{"formula": "Na3Li5O4", "sg": "P-43m", "xc": "PBEsol+D3(BJ)", "unit cell volume [Å³]": 122.6, "number of atoms in the cell": 12}
{"formula": "Sr2ZnN2", "sg": "I4/mmm", "xc": "PET-MAD-S 1.6 (machine-learned potential)", "unit cell volume (10 atoms) [Å³]": 189.2}